SrCa3Zn8 in R3m
functional: DFT (r2SCAN)
field gradient Vzz (Sr): -0.30 ×10²¹ V/m²
field gradient's asymmetry (Sr): 0.00
quadrupole coupling size (Sr): 2.24 MHz
highest NQR line (Sr): 0.374 MHz

BaYb(CN2)Cl2 in Cm
functional: DFT (r2SCAN)
field gradient Vzz (Ba): -4.34 ×10²¹ V/m²
field gradient's asymmetry (Ba): 0.60
quadrupole coupling size (Ba): 24.8 MHz
highest NQR line (Ba): 13.1 MHz
field gradient Vzz (C): -4.10 ×10²¹ V/m²
field gradient's asymmetry (C): 0.04

Ba2LaSbO6 in R-3
functional: DFT (r2SCAN)
field gradient Vzz (O): 6.15 ×10²¹ V/m²
field gradient's asymmetry (O): 0.16
quadrupole coupling size (O): 3.81 MHz
highest NQR line (O): 1.14 MHz

ZrTiCu in I4mm
functional: DFT (r2SCAN)
field gradient Vzz (Zr): -4.42 ×10²¹ V/m²
field gradient's asymmetry (Zr): 0.00
quadrupole coupling size (Zr): 18.8 MHz
highest NQR line (Zr): 5.64 MHz
field gradient Vzz (Ti): 0.27 ×10²¹ V/m²
field gradient's asymmetry (Ti): 0.00

La2Pt3SnGe4 in P-4m2
functional: DFT (r2SCAN)
field gradient Vzz (La): 3.62 ×10²¹ V/m²
field gradient's asymmetry (La): 0.96
quadrupole coupling size (La): 18.0 MHz
highest NQR line (La): 3.48 MHz
field gradient Vzz (Sn): -19.8 ×10²¹ V/m²
field gradient's asymmetry (Sn): 0.00

PrAg2Ge2 in I4/mmm
functional: DFT (r2SCAN)
field gradient Vzz (Ag): -3.25 ×10²¹ V/m²
field gradient's asymmetry (Ag): 0.00
field gradient Vzz (Ge): 5.27 ×10²¹ V/m²
field gradient's asymmetry (Ge): 0.00
quadrupole coupling size (Ge): 25.0 MHz
highest NQR line (Ge): 4.16 MHz

Ta4ZnC2As in P-6m2
functional: DFT (r2SCAN)
field gradient Vzz (As): -0.16 ×10²¹ V/m²
field gradient's asymmetry (As): 0.00
quadrupole coupling size (As): 1.18 MHz
highest NQR line (As): 0.592 MHz

Zr2NiPdAg2In2 in P-4m2
functional: DFT (r2SCAN)
field gradient Vzz (In): 1.04 ×10²¹ V/m²
field gradient's asymmetry (In): 0.19
quadrupole coupling size (In): 19.5 MHz
highest NQR line (In): 3.23 MHz

Ni3VSe3S in R3m
functional: DFT (r2SCAN)
field gradient Vzz (Ni): 1.91 ×10²¹ V/m²
field gradient's asymmetry (Ni): 0.30
quadrupole coupling size (Ni): 7.48 MHz
highest NQR line (Ni): 3.79 MHz
field gradient Vzz (V): -0.71 ×10²¹ V/m²
field gradient's asymmetry (V): 0.00

BiSc2O2 in I4/mmm
functional: DFT (r2SCAN)
field gradient Vzz (Bi): -73.2 ×10²¹ V/m²
field gradient's asymmetry (Bi): 0.00
quadrupole coupling size (Bi): 747 MHz
highest NQR line (Bi): 125 MHz
field gradient Vzz (Sc): 3.60 ×10²¹ V/m²
field gradient's asymmetry (Sc): 0.00

BaCd2(AsO4)2 in R-3
functional: DFT (r2SCAN)
field gradient Vzz (As): -7.41 ×10²¹ V/m²
field gradient's asymmetry (As): 0.00
quadrupole coupling size (As): 55.7 MHz
highest NQR line (As): 27.9 MHz

Ba5Cd2Sb5F in Cmcm
functional: r2SCAN+rVV10
field gradient Vzz (Cd): 3.86 ×10²¹ V/m²
field gradient's asymmetry (Cd): 0.91
field gradient Vzz (F): 1.22 ×10²¹ V/m²
field gradient's asymmetry (F): 0.11

Au2PdSn in I-4m2
functional: DFT (r2SCAN)
field gradient Vzz (Pd): 1.88 ×10²¹ V/m²
field gradient's asymmetry (Pd): 0.00
quadrupole coupling size (Pd): 30.0 MHz
highest NQR line (Pd): 9.00 MHz
field gradient Vzz (Sn): -1.35 ×10²¹ V/m²
field gradient's asymmetry (Sn): 0.00

TiV14Cr in Cmmm
functional: DFT (r2SCAN)
field gradient Vzz (Ti): -1.48 ×10²¹ V/m²
field gradient's asymmetry (Ti): 0.01
quadrupole coupling size (Ti): 8.83 MHz
highest NQR line (Ti): 1.89 MHz
field gradient Vzz (Cr): -0.25 ×10²¹ V/m²
field gradient's asymmetry (Cr): 0.14

Na2S2O8 in P-1
functional: DFT (r2SCAN)
field gradient Vzz (Na): 0.74 ×10²¹ V/m²
field gradient's asymmetry (Na): 0.53
quadrupole coupling size (Na): 1.85 MHz
highest NQR line (Na): 0.970 MHz
field gradient Vzz (S): 7.21 ×10²¹ V/m²
field gradient's asymmetry (S): 0.05

CaGd2Cu2Al7 in R-3m
functional: DFT (r2SCAN)
field gradient Vzz (Ca): 0.92 ×10²¹ V/m²
field gradient's asymmetry (Ca): 0.00
quadrupole coupling size (Ca): 0.912 MHz
highest NQR line (Ca): 0.195 MHz
field gradient Vzz (Gd): 2.87 ×10²¹ V/m²
field gradient's asymmetry (Gd): 0.00

RbTl2AgBr4 in Cmcm
functional: r2SCAN+rVV10
field gradient Vzz (Ag): -1.68 ×10²¹ V/m²
field gradient's asymmetry (Ag): 0.37

CsAg2I3 in Pnma
functional: r2SCAN+rVV10
field gradient Vzz (Cs): 3.92 ×10²¹ V/m²
field gradient's asymmetry (Cs): 0.16
quadrupole coupling size (Cs): 0.325 MHz
highest NQR line (Cs): 0.070 MHz
field gradient Vzz (Ag): 4.12 ×10²¹ V/m²
field gradient's asymmetry (Ag): 0.73

Sc2HfCuAu2Zn3 in Amm2
functional: DFT (r2SCAN)
field gradient Vzz (Sc): 2.03 ×10²¹ V/m²
field gradient's asymmetry (Sc): 0.62
quadrupole coupling size (Sc): 10.8 MHz
highest NQR line (Sc): 2.22 MHz

YHfPt in Pnma
functional: DFT (r2SCAN)
field gradient Vzz (Y): -2.81 ×10²¹ V/m²
field gradient's asymmetry (Y): 0.43
field gradient Vzz (Hf): 11.7 ×10²¹ V/m²
quadrupole coupling size (Hf): 954 MHz
highest NQR line (Hf): 204 MHz

ZrIrGa in P-62m
functional: DFT (r2SCAN)
field gradient Vzz (Zr): 3.40 ×10²¹ V/m²
field gradient's asymmetry (Zr): 0.50
quadrupole coupling size (Zr): 14.5 MHz
highest NQR line (Zr): 4.16 MHz
field gradient Vzz (Ga): 3.28 ×10²¹ V/m²
field gradient's asymmetry (Ga): 0.17

Ba2Ni2Ir in R-3m
functional: r2SCAN+rVV10
field gradient Vzz (Ba): -8.67 ×10²¹ V/m²
field gradient's asymmetry (Ba): 0.00
quadrupole coupling size (Ba): 49.5 MHz
highest NQR line (Ba): 24.7 MHz
field gradient Vzz (Ni): -1.66 ×10²¹ V/m²
field gradient's asymmetry (Ni): 0.00

Ca3Zn2Ge2 in C2/m
functional: DFT (r2SCAN)
field gradient Vzz (Zn): 10.8 ×10²¹ V/m²
field gradient's asymmetry (Zn): 0.15
quadrupole coupling size (Zn): 31.8 MHz
highest NQR line (Zn): 9.51 MHz
field gradient Vzz (Ge): 14.5 ×10²¹ V/m²
field gradient's asymmetry (Ge): 0.22

KBiSnS3 in P21/m
functional: r2SCAN+rVV10
field gradient Vzz (K): -1.36 ×10²¹ V/m²
field gradient's asymmetry (K): 0.43
quadrupole coupling size (K): 1.99 MHz
highest NQR line (K): 1.03 MHz
field gradient Vzz (Bi): 3.57 ×10²¹ V/m²
field gradient's asymmetry (Bi): 0.25